[DFT-PBEsol] Ca3GaO (Pm-3m, #221): volume = 21.3 Å3/atom
[DFT-r2SCAN] Y5In2Ge (I4/mcm, #140): Y 4d partial density of states at the Fermi level per eV per Y atom = 1.00, In 5s partial density of states at the Fermi level per eV per In atom = 0.015, In 5p partial density of states at the Fermi level per eV per In atom = 0.25, Ge 4s partial density of states at the Fermi level per eV per Ge atom = 0.005, Ge 4p partial density of states at the Fermi level per eV per Ge atom = 0.074
[r2SCAN+rVV10] Ba5O4 (I4/m, #87): small-sphere absorption in water over the 400–700 nm range = 7.3 μm²/μm³, small-sphere absorption in water over the 700–1350 nm range = 23 μm²/μm³
[r2SCAN+U] Sr2Cu(OH)6 (P21/c, #14): magnitude of the Cu quadrupole coupling constant = 67.4 MHz, highest ν_NQR(Cu) = 33.7 MHz
[a learned potential] Si–Ti–O–N glass (32.9 at.% Si, 1.7 at.% Ti, 57.5 at.% O and 7.8 at.% N): dens. = 2.355 g/cm3, total atomic number density = 69.622 atoms/nm³, average coordination number of the cations = 4.014
[DFT-r2SCAN] PbO2 (C2/m): elastic stiffness C11 = 150 GPa, elastic stiffness C12 = 87.1 GPa, elastic stiffness C13 = 64.8 GPa, elastic stiffness C22 = 233 GPa, elastic stiffness C23 = 68.4 GPa, elastic stiffness C33 = 72.0 GPa
[r2SCAN+rVV10] orthorhombic Y3Ge4(001) on top of L-Mg2NF(101) (remark: this method failed a lab check: work of separation): ideal work of separation = 1.58 J m⁻²
[DFT-r2SCAN] Ti2B (R3m, #160): volume = 13.3 Å3/atom
[DFT-r2SCAN] MgZn2CrN4 (Pmn21, #31): largest longitudinal piezoelectric stress constant = 0.82 C/m², maximum longitudinal piezoelectric strain constant = 5.2 pC/N, max. shear d coefficient = 9.4 pC/N, magnitude of the hydrostatic piezoelectric coefficient d_h = 0.2 pC/N, max. longitudinal piezo voltage constant g = 33.8 mV m/N, maximum k_t² = 1.7 %
[r2SCAN+rVV10] (C3AsN3F8)3(C3AsN3IF7) (P1), (10-2) surface: surface energy σ = 0.10 J m⁻²
[DFT-r2SCAN] Sr7AuGa16Te16Se16 (P2): volume = 30.5 Å3/atom
[DFT-r2SCAN] LiBaCuF6 (P312): magnetic moment per atom = 0.00 μB per atom